Calculated properties

We ran DFT (PBEsol) on ScInN2 (R-3m) and found that its average electron effective mass is 0.69 m_0.
When wurtzite GeC (P63mc) is calculated with GFN1-xTB (tight binding), the average electron effective mass is 0.35 m_0.
When monoclinic Cd4S3Se3Zn2 (Pm) (1:1 superlattice) is calculated with DFT (PBEsol), the average electron effective mass is 0.09 m_0.
When tetragonal Al2GaP2Sb (I-4m2) (constrained to the GaAl2P2As lattice) is calculated with PBEsol+D3(BJ), the average electron effective mass is 0.30 m_0.